Within LDA, NaYSe2 [R-3m] is found to have a lowest zone-center optical phonon frequency (negative if imaginary) of 129.2 cm-1, a direction-averaged CLTE at 300 K of 17.29 10⁻⁶/K, a linear thermal expansivity normal to the c-axis at 300 K of 12.98 10⁻⁶/K, a CTE ∥ c at 300 K of 25.92 10⁻⁶/K, a macroscopic Grüneisen parameter at 300 K of 1.397 and a heat capacity Cp at 300 K of 97.80 J/(mol K).

Within PBEsol, Ti2NbCN2 [I4mm] is found to have a lowest zone-center optical phonon frequency (negative if imaginary) of 186.9 cm-1, a direction-averaged CLTE at 300 K of 6.069 10⁻⁶/K, a macroscopic Grüneisen parameter at 300 K of 1.745, a heat capacity Cp at 300 K of 112.26 J/(mol K) and an entropy at 298.15 K of 98.64 J/(mol K).

Rb3VO8 [I-42m] was studied in PBEsol, where its lowest zone-center optical phonon frequency (negative if imaginary) equals 37.94 cm-1, its mean clamped-ion dielectric constant equals 2.995, its direction-averaged CLTE at 300 K equals 36.33 10⁻⁶/K, its macroscopic Grüneisen parameter at 300 K equals 1.698, its heat capacity Cp at 300 K equals 252.4 J/(mol K) and its entropy at 298.15 K equals 332.3 J/(mol K).

Experimentally, GeO2 (P42/mnm) has a linear thermal expansion coefficient of 4.51 10⁻⁶/K (tetragonal, 300 K, directional average), a linear thermal expansion coefficient of 6.1 10⁻⁶/K (rutile, in the basal plane, 298 K), a linear thermal expansion coefficient of 1.61 10⁻⁶/K (tetragonal, along c, 300 K), a Grüneisen parameter of 1.166 (rutile, 293 K, thermal, from Hill average bulk modulus, ultrasonic pulse) and a heat capacity of 50.166 J/(mol K) (crII, 298.15 K). rutile GeO2 [P42/mnm] was studied in PBEsol, where its lowest zone-center optical phonon frequency (negative if imaginary) equals 151.3 cm-1, its direction-averaged CLTE at 300 K equals 5.465 10⁻⁶/K, its linear thermal expansivity normal to the c-axis at 300 K equals 6.884 10⁻⁶/K, its CTE ∥ c at 300 K equals 2.625 10⁻⁶/K, its macroscopic Grüneisen parameter at 300 K equals 1.195 and its heat capacity Cp at 300 K equals 52.35 J/(mol K).